Computed values

Task: estimate the PBE result for CsRbPdHgI6 [I-4m2].
Answer: volume of the conventional unit cell 893.2 Å³ and number of formula units Z 2

Task: estimate the PBEsol result for CaZnO2 [I41/amd].
Answer: volume of the conventional unit cell 187.9 Å³ and number of atoms in the cell 16

Q: What does PET-OMat-S (machine-learned potential) give for barium lead manganese oxide (BaPbMn2O6) [P-6m2, No. 187]?
A: The volume of the conventional unit cell is 139.1 Å³ and the number of atoms in the cell is 10.

Q: What does r²SCAN give for thallium silver fluoride (Tl2AgF8) [C2/m, No. 12]?
A: The volume of the conventional unit cell is 321.0 Å³, the number of formula units Z is 2 and the volume per atom is 14.59 Å³.

Q: What does r²SCAN give for intermetallic HfRh [Pmma, No. 51]?
A: The volume of the conventional unit cell (4 atoms) is 68.92 Å³.

Task: estimate the PBEsol result for scheelite-type BaMoO4 [I41/a].
Answer: volume of the conventional unit cell 392.6 Å³ and number of formula units Z 4

Task: estimate the Tersoff (force field) result for SiGe [I212121, No. 24].
Answer: volume of the conventional unit cell 340.4 Å³ and number of atoms in the cell 16

Task: estimate the r²SCAN result for LiAl(PO4)(OH) [P-1, No. 2].
Answer: volume of the conventional unit cell (Z = 2) 160.7 Å³

Q: What does MACE-MPA-0 (machine-learned potential) give for intermetallic GaSn11 [Cm, No. 8]?
A: The volume of the conventional unit cell (24 atoms) is 663.9 Å³.

Task: estimate the vdW-DF-cx result for rubidium rhodium iridium iodide (Rb3RhIrI9) [P-6m2, No. 187].
Answer: volume of the conventional unit cell 1059 Å³ and number of formula units Z 2

Q: What does vdW-DF-cx give for In4AlPSb4 [R3m, No. 160]?
A: The volume of the conventional unit cell (hexagonal axes, 30 atoms) is 973.6 Å³.

Task: estimate the r²SCAN result for scandium platinum copper boride (Sc2Pt4Cu2B) [I4/mmm, No. 139].
Answer: volume of the conventional unit cell 262.6 Å³, number of atoms in the cell 18 and volume per atom 14.59 Å³

Q: What does HSE06 give for intermetallic Ti6SnPb [Amm2, No. 38]?
A: The volume of the conventional unit cell (Z = 2) is 286.2 Å³.

Task: estimate the SCAN result for titanium vanadium nitride (TiVN2) [Pmm2, No. 25].
Answer: volume of the conventional unit cell (Z = 1) 36.42 Å³

Task: estimate the r²SCAN result for A15 Nb3Ga [Pm-3n, No. 223].
Answer: volume of the conventional unit cell (Z = 2) 137.6 Å³ and volume per atom 17.20 Å³

Task: estimate the PBEsol result for hafnium zirconium titanium nitride (HfZr2TiN4) [P-6m2, No. 187].
Answer: volume of the conventional unit cell 88.73 Å³, number of formula units Z 1 and volume per atom 11.09 Å³